DFT results

Crystal; Symmetry; Theory; net magnetization [μ_B/atom]
InBi; P63mc; r²SCAN; 0.00
MnScF5; C2/c; r²SCAN+U; 0.00